Computed values

HfTa2Mo3C6 (P4/mmm) by r2SCAN → volume of the conventional unit cell 131.1 Å³, number of atoms in the cell 12, volume per atom 10.92 Å³
orthorhombic LuSbO4 (No. 65) by PBE → volume of the conventional unit cell (12 atoms) 159.2 Å³, volume per atom 13.27 Å³
HfS2 (Fd-3m) by LDA → volume of the conventional unit cell 1020 Å³, number of atoms in the cell 48
D019 Rh3Mo (No. 194) by HSE06 → volume of the conventional unit cell (Z = 2) 109.9 Å³, volume per atom 13.74 Å³
In2SnSi3O11 (P1) by SevenNet-l3i5+D3(BJ) (machine-learned potential) → volume of the conventional unit cell (Z = 1) 244.8 Å³, volume per atom 14.40 Å³
TlMnZrF7 (Cmcm) by r2SCAN+U → volume of the conventional unit cell (40 atoms) 607.6 Å³
trigonal AlFe4Ge (No. 156) by r2SCAN+rVV10 → volume of the conventional unit cell (6 atoms) 72.54 Å³, volume per atom 12.09 Å³
trigonal Hg2PBr (No. 156) by MACE-MPA-0 (machine-learned potential) → volume of the conventional unit cell 109.1 Å³, number of formula units Z 1
Mg3H4O5 (P-3m1) by r2SCAN+D3(BJ) → volume of the conventional unit cell (Z = 1) 96.07 Å³, volume per atom 8.005 Å³
orthorhombic NbVO4 (No. 65) by PBEsol → volume of the conventional unit cell 129.2 Å³, number of formula units Z 2, volume per atom 10.77 Å³
tetragonal ZrRb2Br5Cl (No. 107) by LDA → volume of the conventional unit cell (Z = 2) 531.8 Å³
ScNiAs (Pnma) by r2SCAN → volume of the conventional unit cell 181.8 Å³, number of atoms in the cell 12
orthorhombic disodium disilicate (Na2Si2O5) (No. 37) by HSE06 → volume of the conventional unit cell (36 atoms) 497.5 Å³
trigonal Pb2BaBr6 (No. 162) by r2SCAN+rVV10 → volume of the conventional unit cell (9 atoms) 349.1 Å³
orthorhombic AgTlS (No. 62) by HSE06 → volume of the conventional unit cell (Z = 4) 302.9 Å³
Ra2MgUO6 (Fm-3m) by r2SCAN → volume of the conventional unit cell 614.8 Å³, number of atoms in the cell 40, volume per atom 15.37 Å³